aluminum antimonide (space group P4₂/mnm, tetragonal) by DFT-r2SCAN -> energy relative to the zinc blende structure 78.50 meV/atom